First-principles data

* Mg-Cu-In compound Mg4Cu3In (P4/mmm): r²SCAN atomic volume 16.9 Å³/atom
* MgSc2TaN4 (magnesium scandium tantalum nitride) (P2/m): r²SCAN atomic volume 10.8 Å³/atom
* Ti5TaNb2 (Cm): r²SCAN atomic volume 17.5 Å³/atom
* V2RuSi6 (Cccm): r²SCAN atomic volume 12.5 Å³/atom